First-principles data

- Sn3Zr2S3Se7 in P1, neutral V_Se center (site 4 of 7), vs. pure elements, 30 atoms/cell: rVV10 (remark: doubtful: it relaxed to a cell whose proportions differ from the given one's by over 8%) E_form 0.68 eV
- CuPt6Fe in Fm-3m, neutral V_Fe center, vs. pure elements, 32 atoms/cell: SevenNet-l3i5 (machine-learned potential) (remark: not the ground state) E_form 1.61 eV
- PtHfS2Se2 in P-3m1, neutral Pt_S center, vs. pure elements, 24 atoms/cell: r2SCAN-L (remark: doubtful: it includes the strain energy of another functional's geometry) E_form 1.89 eV
- Ti3Rh2NiGaAl2 in Amm2, neutral Ni-on-Ti antisite (site 2 of 2), 27-atom cell, from the pure elements: SOGGA11 (remark: doubtful: it includes the strain energy of another functional's geometry) E_form 1.22 eV